Within r²SCAN, MgSiO₃ (Pbcn) is found to have a vibrational free energy (50 K) of 92 meV/atom, a vibrational free energy (100 K) of 92 meV/atom, a vibrational free energy (200 K) of 86 meV/atom, a vibrational free energy (298 K) of 75 meV/atom, a vibrational free energy (600 K) of 10 meV/atom and a vibrational free energy (1000 K) of -127 meV/atom.

WMgO₄ (Pbcn) was studied in r²SCAN, where its vibrational free energy (50 K) equals 75 meV/atom, its vibrational free energy (100 K) equals 74 meV/atom, its vibrational free energy (200 K) equals 67 meV/atom, its vibrational free energy (298 K) equals 52 meV/atom, its vibrational free energy (600 K) equals -26 meV/atom and its vibrational free energy (1000 K) equals -183 meV/atom.